Within Boltzmann equation in r2SCAN+rVV10, CsKPd₂Se₄ [C222₁, No. 20] (temperature: 300) is found to have a mean phonon Γ/ω (r2SCAN+vdW, 300 K) of 9.2 %. Within optB86b-vdW, Bi₂MgTe₄ [R-3m, No. 166] is found to have an average volume per atom of 32.4 Å³ per atom. cinnabar HgTe [P3121] was studied in r²SCAN, where its theoretical density equals 8.32 g/cm3, its energy above the convex hull of competing phases equals 34 meV per atom and its atomisation energy per atom equals 1.53 eV/atom. Experimentally, HgTe (F-43m) has a density of 8.17 g/cm³ and a cohesive energy of 295 kJ/mol (heats of formation). Within r²SCAN, NaAgY₂S₄ [P2/m, No. 10] is found to have an average volume per atom of 22.0 Å³ per atom.